First-principles data

Crystal	Symmetry	Method	Remark	Result
beta-VO(SO₄)	#62	r2SCAN+U	-	unit cell volume 329.3 Å³; number of atoms in the cell 28
MgZnO₂	#156	BLYP	-	unit cell volume 50.13 Å³; number of formula units Z 1
Cu₆SnO₈	#225	MACE-MPA-0 (machine-learned potential)	-	cell volume (Z = 4) 803.5 Å³; volume per atom 13.39 Å³
Ga₂AsCl	#31	LDA	-	unit-cell volume (Z = 2) 163.1 Å³
GaAlN₂	#29	LDA	-	unit cell volume 170.9 Å³; number of formula units Z 4
VSnAs₂Cl₂	#10	rVV10	-	cell volume (Z = 1) 136.8 Å³
NiH	#225	r²SCAN	-	cell volume V (Z = 4) 49.84 Å³; volume per atom 6.230 Å³
Ni₁₂Ge₂AlSi	#139	GGA-PBE	-	volume of the unit cell (32 atoms) 360.1 Å³
InSe	#9	r²SCAN	-	cell volume 1990 Å³; number of atoms in the cell 64
SnF4	I4/mmm	PET-OMATPES (a learned potential that was trained on r2SCAN), at its own relaxed structure and not DFT's	-	unit-cell volume 129.0 Å³; number of formula units Z 2
MgZn₅	#189	GGA-PBEsol	-	unit cell volume 92.49 Å³; number of atoms in the cell 6
NaCN	#62	r²SCAN	-	volume of the unit cell (12 atoms) 316.7 Å³
Al₃Ge₂	#127	TPSS	-	conventional cell volume 177.8 Å³; number of atoms in the cell 10
Co₅NiPt₃	#157	PET-OMat-S (machine-learned potential)	-	unit cell volume 115.0 Å³; number of atoms in the cell 9
Cu₂Ge₃O₈	#12	SevenNet-l3i5 (machine-learned potential)	not the ground state	unit-cell volume (26 atoms) 280.1 Å³
BaLa2PdO5	P4/mbm	r2SCAN+rVV10	-	cell volume V 278.1 Å³; number of atoms in the cell 18